Formula	Space group	Functional	Remark	Excess enthalpy over a mechanical mixture of Fmm2 In2Al2P3As and Fmm2 Ga2Al2P3As [meV per atom]
InGaAl2P3As	Cm	Hartree-Fock	doubtful: it includes the strain energy of another functional's geometry	1.393